Calculated properties

At the r2SCAN level, nickel arsenic sulfide (P2₁3, no. 198) (remark: the magnetic order is undecided) shows a magnetic moment per formula unit of 0.32 μB.
According to r2SCAN+SOC, Cr1 Rh4 (I4/m, no. 87) has a magnetic moment per formula unit of 1.74 μB.
According to PBE, Co1 Fe3 Ti4 (Im3̄m, no. 229) has a magnetic moment per formula unit of 0.78 μB.
At the r2SCAN+rVV10 level, Cs1 I3 Ti1 (P6₃/mmc, no. 194) shows a magnetic moment per formula unit of 0.00 μB.